DFT results

Within PET-OMAD-S (machine-learned potential), ordered Mg0.6Cd0.4O (I4/mmm) is found to have a unit-cell volume of 221.1 Å³ and a number of atoms in the cell of 20. Within r²SCAN, YIr2PtGa2 (Cmmm) is found to have a unit-cell volume (12 atoms) of 206.3 Å³. Zr2Al3C4 (P6_3/mmc) was studied in GGA-PBE, where its unit-cell volume (Z = 2) equals 217.6 Å³. Within r²SCAN+rVV10, LiSr2InGe2 (Pnma) is found to have a unit-cell volume (Z = 4) of 597.1 Å³. Within r²SCAN, SrZnO2 (Cmcm) is found to have a unit-cell volume of 220.4 Å³, a number of atoms in the cell of 16 and a volume per atom of 13.77 Å³. Gd2Nb3N5 (P6_3/mmc) was studied in r²SCAN, where its unit-cell volume equals 240.6 Å³ and its number of atoms in the cell equals 20. TiPt3Cu2 (Cmmm) was studied in PET-OMAD-S (machine-learned potential), where its unit-cell volume equals 164.9 Å³, its number of formula units Z equals 2 and its volume per atom equals 13.74 Å³. Within GGA-PBE, PtAu (R-3m) is found to have a unit-cell volume (hexagonal axes, Z = 3) of 100.8 Å³. ordered Si0.875Ge0.125 (Cm) was studied in PET-OMAD-S (machine-learned potential), where its unit-cell volume equals 324.9 Å³, its number of atoms in the cell equals 16 and its volume per atom equals 20.31 Å³. Ta2NbSi6 (C222) was studied in GGA-PBE, where its unit-cell volume equals 263.7 Å³ and its number of atoms in the cell equals 18. ScTiP2 (I4_1/amd) was studied in GGA-PBEsol, where its unit-cell volume (16 atoms) equals 262.1 Å³ and its volume per atom equals 16.38 Å³. Ti3TlN (Pm-3m) was studied in LAK, where its unit-cell volume (Z = 1) equals 76.30 Å³ and its volume per atom equals 15.26 Å³. Sc2Se3 (Fddd) was studied in r²SCAN, where its unit-cell volume equals 1946 Å³ and its number of atoms in the cell equals 80. Within WC, GaIn3N3As (P3m1) is found to have a unit-cell volume (8 atoms) of 139.0 Å³. nickel diarsenide (NiAs2) (Fm-3m) was studied in r²SCAN, where its unit-cell volume equals 196.8 Å³ and its number of formula units Z equals 4. Within PET-OMat-S (machine-learned potential), spinel MnCr2S4 (Fd-3m) (remark: not the ground state) is found to have a unit-cell volume (56 atoms) of 1038 Å³ and a volume per atom of 18.53 Å³. Within PET-MAD-S 1.6+D3(BJ) (machine-learned potential), Al4Se3S (P3m1) is found to have a unit-cell volume of 192.4 Å³ and a number of formula units Z of 1. Within GGA-PBEsol, Rb2OsF6 (Fm-3m) is found to have a unit-cell volume of 640.6 Å³ and a number of atoms in the cell of 36. Within r²SCAN, Ni3Rh5 (Cmmm) is found to have a unit-cell volume (16 atoms) of 204.3 Å³ and a volume per atom of 12.77 Å³. CoNiGe4 (R-3m) was studied in LDA, where its unit-cell volume (hexagonal axes, 18 atoms) equals 258.2 Å³ and its volume per atom equals 14.34 Å³. Within GGA-PBEsol, MgDyAlPb2 (P3m1) is found to have a unit-cell volume (5 atoms) of 135.5 Å³. Within r²SCAN, half-Heusler YNiSb is found to have a unit-cell volume (12 atoms) of 253.7 Å³ and a volume per atom of 21.14 Å³. PtCuSn2 (Pnnm) was studied in PET-OMAD-S (machine-learned potential), where its unit-cell volume (8 atoms) equals 153.3 Å³. CaZn5 (P6/mmm) was studied in PET-MAD-S 1.6 (machine-learned potential), where its unit-cell volume equals 102.3 Å³, its number of formula units Z equals 1 and its volume per atom equals 17.05 Å³.